Na2SeI4 in No. 139 by r²SCAN → cell volume V (14 atoms) 531.2 Å³
wurtzite-derived Zn2SbN3 in Cmc21 by HSE06 → cell volume V 312.2 Å³, number of atoms in the cell 24
PdFeCo2 in No. 129 by GGA-PBEsol → cell volume V (Z = 2) 94.47 Å³, volume per atom 11.81 Å³
MnB2 in R-3m by r²SCAN → cell volume V (hexagonal axes) 135.2 Å³, number of atoms in the cell 18